Calculated properties

We ran DFT (PBEsol) on monoclinic HfZnCu2Se4 (space group #5) and found that its conventional cell volume is 358.7 Å³ and its number of atoms in the cell is 16. When orthorhombic Al3PtRhRu (space group #38) is calculated with PET-OMAD-S (machine-learned potential), the conventional cell volume (12 atoms) is 160.6 Å³. We ran rigid-ion Morse (force field) on tetragonal Ti3SrBa2O9 (space group #99) (remark: doubtful) and found that its conventional cell volume is 188.6 Å³ and its number of formula units Z is 1. When tetragonal Al2GaInN4 (space group #82) is calculated with DFT (PBE), the conventional cell volume (16 atoms) is 193.6 Å³. When HgC12F23 (space group P-1) is calculated with rev-vdW-DF2, the conventional cell volume is 1058 Å³ and the number of formula units Z is 2. When tetragonal NbTaTi2C4 (space group #99) is calculated with hybrid DFT (HSE06), the conventional cell volume is 84.41 Å³ and the number of formula units Z is 1. When rhombohedral ZrSc3Na3Se8 (space group #166) is calculated with DFT (r2SCAN), the conventional cell volume (hexagonal axes, 45 atoms) is 1098 Å³. We ran PET-OMat-S (machine-learned potential) on tetragonal Co2Ba2OS2F2 (space group #139) and found that its conventional cell volume (18 atoms) is 330.7 Å³. We ran DFT (PBEsol) on tetragonal InAg2Gd2 (space group #127) and found that its conventional cell volume (Z = 2) is 236.1 Å³ and its volume per atom is 23.61 Å³. When trigonal ZnMg2As2 (space group #156) is calculated with vdW-DF-cx, the conventional cell volume is 101.3 Å³ and the number of atoms in the cell is 5. We ran MACE-MPA-0 (machine-learned potential) on Cr4Al3 (space group I4/mmm) and found that its conventional cell volume is 182.3 Å³ and its number of atoms in the cell is 14. We ran PET-OMat-S (machine-learned potential) on tetragonal Pt4V (space group #87) and found that its conventional cell volume (Z = 2) is 150.5 Å³ and its volume per atom is 15.05 Å³.